Computed values

Within r2SCAN meta-GGA, Fe3GdBaB3F [P4/nmm, No. 129] (remark: the magnetic order is undecided) is found to have a magnetic moment of 4.42 μB per formula unit.